Computed values

We ran r²SCAN on CuNb [Pm-3m] and found that its volume of the unit cell is 30.05 Å³ and its number of atoms in the cell is 2.
When orthorhombic InGaSe₂ [I222, #23] is calculated with PBE, the unit cell volume is 430.3 Å³, the number of formula units Z is 4 and the volume per atom is 26.89 Å³.
We ran PBEsol on Ga4SbAs3 [P63mc] and found that its conventional cell volume is 384.9 Å³ and its number of atoms in the cell is 16.
When platinum is calculated with BLYP, the cell volume V (4 atoms) is 66.63 Å³ and the volume per atom is 16.66 Å³.
We ran SCAN on WN [Pm-3m] and found that its unit cell volume (6 atoms) is 68.10 Å³ and its volume per atom is 11.35 Å³.
We ran r²SCAN on Sr2Bi2S7 [Imma] and found that its unit cell volume is 1173 Å³ and its number of formula units Z is 4.
We ran SevenNet-0 (machine-learned potential) on In4AlP4Sb [Cm] and found that its unit cell volume is 538.9 Å³ and its number of formula units Z is 2.
When monoclinic AuCu₂SbO₄ [P2/m, #10] is calculated with RPBE, the volume of the unit cell (Z = 1) is 116.1 Å³.
When cadmium(II) telluride is calculated with optB88-vdW, the unit cell volume is 292.5 Å³ and the number of formula units Z is 4.
We ran PBE+D3 on cubic Ni₂MnIn [Fm3̄m, #225] and found that its cell volume (16 atoms) is 215.4 Å³ and its volume per atom is 13.46 Å³.
We ran HSE06 on triclinic Au₄SnGe₃As₄ [P1, #1] and found that its cell volume is 272.4 Å³ and its number of atoms in the cell is 12.
We ran r2SCAN+rVV10 on cubic Rb₂LiBiBr₆ [Fm3̄m, #225] and found that its unit cell volume is 1325 Å³ and its number of atoms in the cell is 40.
We ran HSE06 on anti-K2NiF4-type Ca₄Bi₂O and found that its unit cell volume (Z = 2) is 371.5 Å³.
We ran PBEsol on hexagonal Hf₄N₂AsSb [P6̄m2, #187] and found that its unit cell volume (8 atoms) is 125.3 Å³.
When orthorhombic KScZr₂O₆ [Imm2, #44] is calculated with r2SCAN-L, the volume of the conventional unit cell is 260.2 Å³ and the number of formula units Z is 2.
We ran r2SCAN+rVV10 on monoclinic LiBi(IO₃)₄ [Cc, #9] and found that its volume of the conventional unit cell is 2131 Å³ and its number of atoms in the cell is 144.
When tetragonal Fe₃CoAl₄ [P4/mmm, #123] is calculated with r²SCAN, the conventional cell volume (Z = 1) is 97.60 Å³.
When rhombohedral sodium indate [R3̄m, #166] is calculated with PBEsol, the unit-cell volume (hexagonal axes, 12 atoms) is 182.2 Å³ and the volume per atom is 15.19 Å³.
When trigonal AlBN₂ [P3m1, #156] is calculated with r²SCAN, the unit-cell volume is 32.88 Å³, the number of formula units Z is 1 and the volume per atom is 8.220 Å³.
When trigonal GaAlBP₃ [P3m1, #156] is calculated with PBEsol, the unit cell volume (6 atoms) is 103.7 Å³ and the volume per atom is 17.28 Å³.
We ran MACE-MPA-0 (machine-learned potential) on TiVO4 [Cmmm] and found that its volume of the conventional unit cell (Z = 2) is 127.0 Å³ and its volume per atom is 10.58 Å³.
We ran r2SCAN+D3(BJ) on monoclinic La₄Ge₂Br₃Cl [Cm, #8] and found that its unit cell volume (20 atoms) is 653.2 Å³.
When hexagonal V₂ReC [P6₃/mmc, #194] is calculated with r²SCAN, the unit-cell volume is 92.72 Å³, the number of formula units Z is 2 and the volume per atom is 11.59 Å³.
When monoclinic In₃GaAsP₃ [Pm, #6] is calculated with PBE+D3(BJ), the conventional cell volume (8 atoms) is 199.0 Å³ and the volume per atom is 24.88 Å³.
When Na2SO3 [P-3] is calculated with PBEsol, the unit cell volume is 158.3 Å³, the number of atoms in the cell is 12 and the volume per atom is 13.19 Å³.
We ran r²SCAN on orthorhombic PdNi₂B [Cmcm, #63] and found that its cell volume is 164.3 Å³ and its number of atoms in the cell is 16.
We ran r2SCAN+rVV10 on tetragonal Hg₂InGa₃Te₈ [P4̄, #81] and found that its unit cell volume is 455.6 Å³ and its number of atoms in the cell is 14.
When tetragonal Ba₂Ca₂Sb₂Se [I4/mmm, #139] is calculated with r²SCAN, the unit cell volume (14 atoms) is 523.1 Å³.
When Rb6AuBr2Cl3 [C2/m] is calculated with r2SCAN+rVV10, the unit cell volume is 900.7 Å³, the number of atoms in the cell is 24 and the volume per atom is 37.53 Å³.
We ran PBE on hexagonal NaFeSn [P6₃/mmc, #194] (remark: not the ground state) and found that its cell volume V (Z = 2) is 117.2 Å³.
We ran SevenNet-0 (machine-learned potential) on In3AlSb2As2 [C2] and found that its unit cell volume is 498.9 Å³ and its number of formula units Z is 2.
We ran BEEF-vdW on rhombohedral ZnBi₂Te [R3m, #160] and found that its cell volume V (hexagonal axes) is 440.9 Å³, its number of atoms in the cell is 12 and its volume per atom is 36.74 Å³.